formula & symmetry & case & theory & remark & result \\
\hline
4H-SiC & - & vacancy-S pair (Va_{Si}–S_{C}) & DFT-HSE06 & S_C–v_Si can rearrange into a lower defect; v_Si(-4) may not be converged; v_Si can rearrange into a lower defect & binding energy (positive if they attract) (Fermi level at the conduction band's bottom) 5.37 eV \\
Ba3 O12 Sb2 Sr1 Y2 & No. 146 & - & DFT-r2SCAN & - & distance to the next valence band 0.00 eV \\
hexagonal CrH & No. 194 & - & DFT-r2SCAN & - & spin moment of Cr 2.34 μB \\
Y3Zn2In3 & Cmcm & - & DFT-r2SCAN & - & formation energy -0.6 eV/atom \\
Ag1 K3 O8 S2 & No. 164 & - & DFT-r2SCAN & - & mean Bader basin volume (K) 18.8 Å³; mean Bader basin volume (Ag) 18.1 Å³; mean Bader basin volume (S) 3.5 Å³; mean Bader basin volume (O) 15.9 Å³ \\
Fe2 Sc6 Tl1(010) surface & No. 71 & - & DFT-r2SCAN & - & work function 3.0 eV \\
Br6 Cd1 Pa1 Tl1 & No. 163 & - & r²SCAN+rVV10 & - & mean Bader basin volume (Tl) 32.8 Å³; mean Bader basin volume (Cd) 24.0 Å³; mean Bader basin volume (Pa) 21.3 Å³; mean Bader basin volume (Br) 39.6 Å³ \\
Mg3 N2 Se2 V1 & No. 14 & - & r²SCAN+rVV10 & - & calculated least direct gap 0.24 eV \\